## Pd3CoSi4 (space group Pm), Al_Co defect, 1 in every 4 substituted
WC results
density of states within about 0.4 eV of the Fermi energy: 0.303 states/eV per atom